DFT results

r2SCAN run on hexagonal Nb₃CoS₆ (#182) finished: Co root mean square displacement (1D RMSD) at 298 K = 0.082 angstrom, Nb root mean square displacement (1D RMSD) at 298 K = 0.063 angstrom, S root mean square displacement (1D RMSD) at 298 K = 0.071 angstrom
r2SCAN run on tetragonal Au₄Sr₂Ge₃As (#115) finished: 5d orbital population per Au atom (occupied states) = 9.6, normalized first moment of the occupied Au 5d projected density of states about E_F = -5.07 eV, 4s orbital population per Ge atom (occupied states) = 1.7, normalized first moment of the occupied Ge 4s projected density of states about E_F = -8.54 eV, 4p orbital population per Ge atom (occupied states) = 3.2, normalized first moment of the occupied Ge 4p projected density of states about E_F = -3.20 eV